LaSiBi (Cmcm, orthorhombic)
functional: r²SCAN+rVV10
interband ε2 (0.5 eV): 51
interband ε2 (0.75 eV): 34
interband ε2 (1 eV): 27
interband ε2 (1.25 eV): 22
interband ε2 (1.5 eV): 19
interband ε2 (2 eV): 16

Sc$_{2}$InS (R3m, rhombohedral)
functional: DFT-r2SCAN
interband ε2 (3 eV): 8.9
interband ε2 (5 eV): 7.1

NaHoPd$_{6}$O$_{8}$ (Pm$\bar{3}$, cubic)
functional: DFT-r2SCAN
interband ε2 (3 eV): 9.7
interband ε2 (5 eV): 3.2

Y2PtGa (P4/mmm)
functional: DFT-r2SCAN
interband ε2 (3 eV): 11
interband ε2 (5 eV): 8.5